Computed values

compound  method  result  experiment
Fd-3m Si(100) on P42/nmc HfO2(001)  r2SCAN+rVV10 with HSE06 band edges  valence band offset (Si relative to HfO2) 4.28 eV; conduction band offset (Si relative to HfO2) -0.908 eV  the interface of Si with HfO2: valence band offset = 2.5 eV (in size, film, internal photoemission), conduction band offset = 1.5 eV (in size, film, XPS)
F-43m GaP(110) on P63/mmc BN(0001)  r2SCAN+rVV10 with HSE06 band edges  valence band offset (GaP relative to BN) 1.14 eV; conduction band offset (GaP relative to BN) -2.17 eV  -
film of tetragonal Ba2HfS4(101) on rhombohedral lithium tantalate (11-20)  r2SCAN+rVV10 with HSE06 band edges  valence band offset (Ba2HfS4 relative to LiTaO3) 2.59 eV; conduction band offset (Ba2HfS4 relative to LiTaO3) -1.03 eV  -
film of cubic cesium hexachloroplatinate (110) on cubic zinc selenide (110)  r2SCAN+rVV10 with HSE06 band edges  valence band offset (Cs2PtCl6 relative to ZnSe) -1.56 eV; conduction band offset (Cs2PtCl6 relative to ZnSe) -0.746 eV  -
film of monoclinic strontium metasilicate (10-1) on trigonal GST(0001)  r2SCAN+rVV10 with HSE06 band edges  valence band offset (SrSiO3 relative to Ge2Sb2Te5) -3.48 eV; conduction band offset (SrSiO3 relative to Ge2Sb2Te5) 2.64 eV  -
Pm-3m KMgH3(110) on F-43m GaAs(110)  r2SCAN+rVV10 with HSE06 band edges  valence band offset (KMgH3 relative to GaAs) -2.18 eV; conduction band offset (KMgH3 relative to GaAs) 0.134 eV  -
R-3m SrZrN2(10-14) on P63mc MgTe(11-20)  r2SCAN+rVV10 with HSE06 band edges  valence band offset (SrZrN2 relative to MgTe) 1.19 eV; conduction band offset (SrZrN2 relative to MgTe) -0.77 eV  -
film of orthorhombic silver(III) oxide (010) on tetragonal hafnium oxide (001)  r2SCAN+rVV10 with HSE06 band edges  valence band offset (Ag2O3 relative to HfO2) 0.88 eV; conduction band offset (Ag2O3 relative to HfO2) -3.72 eV  -